Formula & Space group & Theory & Remark & Result \\
\hline
Cs2CuCl4 & Pnma & BEEF-vdW & - & cell volume 1014 Å³; number of atoms in the cell 28; volume per atom 36.20 Å³ \\
YS2 & P21/c & DFT-r2SCAN & - & cell volume (12 atoms) 242.5 Å³ \\
Ba₂GdInSe₅ & Cmc2₁ & BLYP & - & cell volume 1198 Å³; number of formula units Z 4 \\
Sc6PdAuIn4 & I4/mmm & DFT-PBEsol & - & cell volume (24 atoms) 493.5 Å³ \\
Cl₂CsI & R-3m & RPBE & doubtful: it relaxed to a cell whose proportions differ from the given one's by over 8% & cell volume (hexagonal axes) 559.5 Å³; number of formula units Z 3 \\
As₄GaIn₂Sb & I-4 & DFT-PBEsol & - & cell volume 452.5 Å³; number of atoms in the cell 16; volume per atom 28.28 Å³ \\
K12Ti11WS30 & P1 & r2SCANh & - & cell volume (54 atoms) 1308 Å³ \\
Hf2ZrTi3N6 & Cm & rev-vdW-DF2 & - & cell volume 258.3 Å³; number of formula units Z 2 \\